{"compound": "NaMo3O8", "space_group": "C2/m, #12", "method": "HSE06 hybrid DFT", "calculated least direct gap [eV]": 2.31}
{"compound": "AgZrTeO6", "space_group": "C2/c, #15", "method": "r2SCAN meta-GGA", "calculated least direct gap [eV]": 0.72, "calculated band gap with spin-orbit coupling [eV]": 0.64}
{"compound": "BaMg2Sn2O7", "space_group": "I4/mmm, #139", "method": "r2SCAN meta-GGA", "calculated least direct gap [eV]": 2.98, "calculated band gap with spin-orbit coupling [eV]": 2.21}
{"compound": "Na2FeAlMo2O10", "space_group": "P-6m2, #187", "method": "r2SCAN+U", "calculated least direct gap [eV]": 0.66}
{"compound": "InGaTiF6", "space_group": "C2, #5", "method": "HSE06 hybrid DFT", "calculated least direct gap [eV]": 2.99, "calculated band gap with spin-orbit coupling [eV]": 2.84}
{"compound": "Ag2MgGeO4", "space_group": "Pc, #7", "method": "HSE06 hybrid DFT", "calculated least direct gap [eV]": 2.32, "calculated band gap with spin-orbit coupling [eV]": 2.12}
{"compound": "RbCuO2", "space_group": "Cmcm, #63", "method": "GW (G₀W₀@r2SCAN)", "calculated least direct gap [eV]": 3.68, "quasiparticle weight at valence top": 0.69, "quasiparticle weight at conduction bottom": 0.71, "calculated band gap with spin-orbit coupling [eV]": 3.29, "calculated least direct gap with spin-orbit coupling [eV]": 3.67}
{"compound": "PbSnBr4", "space_group": "P2/m, #10", "method": "HSE06 hybrid DFT", "calculated least direct gap [eV]": 2.92, "calculated band gap with spin-orbit coupling [eV]": 2.44, "calculated least direct gap with spin-orbit coupling [eV]": 2.61}